formula  system  functional  energy given off on taking up O2 [eV per molecule]  mass that the first step takes up as O2 [%]
hexagonal tungsten carbide  species: O2, start: crystal  DFT (r2SCAN)  6.03  22.2